[DFT (r2SCAN)] BiNiZr₃ in No. 11: L* = 74, a* (CIELAB colour) = 0.00, CIELAB b* (+ yellow, − blue) = 2, CIELAB chroma = 2
[DFT (r2SCAN)] Nb5Cu4Si4 in I4/m: L* = 76, a* (CIELAB colour) = 1, CIELAB b* (+ yellow, − blue) = 2, CIELAB chroma = 2
[DFT (r2SCAN)] CoHfSi in No. 129: L* = 78, a* (CIELAB colour) = 0.00, CIELAB b* (+ yellow, − blue) = 15, CIELAB chroma = 15
[DFT (r2SCAN)] IrZnBi in I4/mmm: L* = 81, a* (CIELAB colour) = 2, CIELAB b* (+ yellow, − blue) = 3, CIELAB chroma = 4
[DFT (r2SCAN)] Ge₂LiPt₂Y in No. 164: L* = 78, a* (CIELAB colour) = 8, CIELAB b* (+ yellow, − blue) = 18, CIELAB chroma = 20
[DFT (r2SCAN)] Mg3Cu8In in P3m1: L* = 86, a* (CIELAB colour) = 1, CIELAB b* (+ yellow, − blue) = 3, CIELAB chroma = 4
[DFT (r2SCAN)] NbSi₂Zr in No. 26: L* = 76, a* (CIELAB colour) = 0.00, CIELAB b* (+ yellow, − blue) = 4, CIELAB chroma = 4
[DFT (r2SCAN)] Hf₂Ni₃Si₄ in No. 64: L* = 75, a* (CIELAB colour) = 1, CIELAB b* (+ yellow, − blue) = 3, CIELAB chroma = 3
[DFT (r2SCAN)] AuCaSi₃Sr in No. 69: L* = 71, a* (CIELAB colour) = -3, CIELAB b* (+ yellow, − blue) = -3, CIELAB chroma = 4
[DFT (r2SCAN)] Ga₂La₃Ni₇ in No. 166: L* = 79, a* (CIELAB colour) = 1, CIELAB b* (+ yellow, − blue) = 1, CIELAB chroma = 2
[DFT (r2SCAN)] AlRh₂Zr in No. 139: L* = 73, a* (CIELAB colour) = 1, CIELAB b* (+ yellow, − blue) = 6, CIELAB chroma = 6
[DFT (r2SCAN)] HfMn₂W in No. 225: L* = 83, a* (CIELAB colour) = -2, CIELAB b* (+ yellow, − blue) = 0.00, CIELAB chroma = 2